Computed values

TaTiWMo [Pmmn] / MACE-MPA-0 (machine-learned potential) / unit-cell volume: 131.8 Å³ / number of atoms in the cell: 8 / volume per atom: 16.48 Å³
YAl2Ge2 [P-3m1] / r²SCAN / unit-cell volume: 103.3 Å³ / number of formula units Z: 1
KGeRuO5 [C2/c] / r²SCAN / unit-cell volume: 413.4 Å³ / number of formula units Z: 4
NiSb2O6 [P321] / r2SCAN+U / unit-cell volume (Z = 3): 291.6 Å³